We ran r²SCAN on lithium rhenate(VII) in C2/m, monoclinic and found that its E_f is -1.99 eV per atom. Experimentally, LiReO4 (phase not stated) has a formation enthalpy of -253.4 kcal/mol (298 K).
We ran r²SCAN on AgCs2F8 in C2/m, monoclinic and found that its E_f is -1.63 eV per atom.
We ran r²SCAN on BaIn3RhSn in Pmma, orthorhombic and found that its E_f is -0.52 eV per atom.
We ran PET-OMat-S (machine-learned potential) on HgKLiTe in F-43m, cubic and found that its E_f is -0.63 eV per atom.
When Fr2O2Pt in I4/mmm, tetragonal is calculated with r2SCAN+rVV10, the E_f is -1.13 eV per atom.
When CuSe3TiTl in P21/m, monoclinic is calculated with r²SCAN, the E_f is -0.87 eV per atom.
We ran r²SCAN on C2InTaZr2 in P63/mmc, hexagonal and found that its E_f is -0.82 eV per atom.
We ran GGA-PBEsol on AsB4P2Sb in P-4m2, tetragonal and found that its E_f is -0.06 eV per atom.
We ran r2SCAN+rVV10 on berlinite (aluminum orthophosphate) in P3121, trigonal and found that its E_f is -2.90 eV per atom. Experimentally, it has a formation enthalpy of -1733.4 kJ/mol (berlinite, 298.15 K).
We ran r²SCAN on tetrabasic lead sulphate in P21/c, monoclinic and found that its E_f is -1.41 eV per atom. As measured, it has a formation enthalpy of -1828.9 kJ/mol (298 K).
When ordered Ba2Sb0.75P0.25 in Amm2, orthorhombic is calculated with TM (remark: doubtful: it includes the strain energy of another functional's geometry), the E_f is -0.89 eV per atom.
We ran r²SCAN on AlCa3Na3P4 in P63mc, hexagonal and found that its E_f is -1.03 eV per atom.
We ran r²SCAN on YPdGe2 in Immm and found that its E_f is -0.80 eV per atom.
When Pd2SiY2 in C2/c, monoclinic is calculated with r²SCAN, the E_f is -0.93 eV per atom.
We ran RPA@r2SCAN on In2Si5 in R-3m, rhombohedral (remark: doubtful: it includes the strain energy of another functional's geometry) and found that its E_f is 0.52 eV per atom.
When Co3Cs2F12Pb in P-1, triclinic is calculated with r2SCAN+U, the E_f is -2.51 eV per atom.
When Br8KPu2Tl in P2/m, monoclinic is calculated with r2SCAN+rVV10, the E_f is -1.72 eV per atom.
When YHg2 in P6/mmm is calculated with r²SCAN, the E_f is -0.49 eV per atom.
We ran GGA-PBEsol on Ge2Ni3Pd in P4mm, tetragonal and found that its E_f is -0.39 eV per atom.
We ran GGA-PBEsol on MgAl2O4 spinel in Fd-3m and found that its E_f is -3.05 eV per atom. Experiment gives MgAl2O4 (Fd-3m) a formation enthalpy of -2300.3 kJ/mol (spinel, 298 K).
When Al3Ta2 in C2/m, monoclinic is calculated with AM05 (remark: doubtful: it includes the strain energy of another functional's geometry), the E_f is -0.22 eV per atom. Experiment gives Al3Ta2 (phase not stated) a formation enthalpy of -94.6 kJ/mol (298 K, Knudsen effusion mass spectrometry).
We ran r²SCAN on LuMg2Rh2 in I4/mmm, tetragonal and found that its E_f is -0.66 eV per atom.
We ran MS-PBEl on ordered Zr0.2Ti0.8C in I4/m, tetragonal (remark: doubtful: it includes the strain energy of another functional's geometry) and found that its E_f is -0.86 eV per atom.
We ran optB86b-vdW on In3Se4 in R-3m, rhombohedral and found that its E_f is -0.51 eV per atom.
When Ti2Pd4Ni2B in I4/mmm is calculated with DFT-LDA (remark: doubtful: it includes the strain energy of another functional's geometry), the E_f is -0.38 eV per atom.
When CuAl in I41/amd is calculated with r²SCAN, the E_f is -0.14 eV per atom. In the lab, CuAl (C2/m) shows a formation enthalpy of -9.8 kcal/mol (298 K).
We ran HSE on AgCo4 in R-3m, rhombohedral (remark: doubtful: it includes the strain energy of another functional's geometry) and found that its E_f is 0.13 eV per atom.
We ran BEEF-vdW on V2InC in P63/mmc and found that its E_f is -0.34 eV per atom.
We ran PET-MAD-S 1.6 (machine-learned potential) on Sn4Se3Te in Pmmm and found that its E_f is -0.37 eV per atom.
When Cr6N2PdPt in Fm-3m, cubic is calculated with HSE, the E_f is 0.44 eV per atom.
We ran OFR2 on Ge5Pb in P3m1, trigonal (remark: doubtful: it includes the strain energy of another functional's geometry) and found that its E_f is 0.14 eV per atom.
When CuFe3Si4 in R3, rhombohedral is calculated with HSE (remark: doubtful), the E_f is 0.03 eV per atom.